First-principles data

With DFT (PBEsol), we obtain for Na<sub>2</sub>TiTeO<sub>6</sub> [R-3] a hole conductivity effective mass (directional harmonic mean) of 2.387 mₑ, a G<sub>Hill</sub> of 79.01 GPa, an E<sub>VRH</sub> of 201.8 GPa, a C<sub>11</sub> of 288.3 GPa and a C<sub>12</sub> of 89.30 GPa. Calculations on Sr<sub>2</sub>AlBiO<sub>6</sub> [I4/m] with r²SCAN+D3(BJ) (remark: doubtful) yield a hole conductivity effective mass (directional harmonic mean) of 1.282 mₑ. With r²SCAN-L, we obtain for Ga<sub>4</sub>BAs<sub>2</sub>Sb<sub>3</sub> [Imm2] a hole conductivity effective mass (directional harmonic mean) of 0.080 mₑ. With WC, we obtain for Nb<sub>2</sub>MoO<sub>8</sub> [Cmm2] ((001) plane strained biaxially by +2%) a hole conductivity effective mass (directional harmonic mean) of 2.365 mₑ, an energy difference ΔE with respect to the unstrained lattice of 16.46 meV/atom and an average in-plane stress (tensile positive) of 9.232 GPa. Calculations on AuInGeSe<sub>2</sub>S<sub>2</sub> [C2] (uniaxial strain ∥ [100]: -0.8%) with DFT-LDA (remark: doubtful) yield a hole conductivity effective mass (directional harmonic mean) of 0.289 mₑ. Calculations on Cs2CdH4 [I4/mmm] with DFT (PBEsol) yield a hole conductivity effective mass (directional harmonic mean) of 1.180 mₑ, a G<sub>Hill</sub> of 10.48 GPa, an E<sub>VRH</sub> of 26.03 GPa, a C<sub>11</sub> of 35.47 GPa and a C<sub>12</sub> of 12.91 GPa. Calculations on CsScO<sub>2</sub> [P4/nmm] with r2SCAN meta-GGA yield a hole conductivity effective mass (directional harmonic mean) of 2.619 mₑ. With r2SCAN meta-GGA, we obtain for lithium cyanamide [I4/mmm] a hole conductivity effective mass (directional harmonic mean) of 1.138 mₑ. With r²SCAN+D3(BJ), we obtain for hydrogen bromide phase III ((001) plane strained biaxially by +1.2%) a hole conductivity effective mass (directional harmonic mean) of 1.273 mₑ, an energy difference ΔE with respect to the unstrained lattice of 0.091 meV/atom and an average in-plane stress (tensile positive) of 0.119 GPa. Calculations on Cs<sub>2</sub>N<sub>3</sub>Br [P4/mbm] with r2SCAN meta-GGA (remark: doubtful) yield a hole conductivity effective mass (directional harmonic mean) of 3.309 mₑ. Calculations on LiB<sub>3</sub>S<sub>5</sub> [P1] with BLYP+D3(BJ) yield a hole conductivity effective mass (directional harmonic mean) of 1.758 mₑ. With rSCAN, we obtain for Ge<sub>6</sub>SnSi<sub>3</sub>C<sub>6</sub> [Pm] ((001) biaxial strain, ε<sub>∥</sub> = +2%, ε<sub>⊥</sub> = 0) a hole conductivity effective mass (directional harmonic mean) of 0.392 mₑ.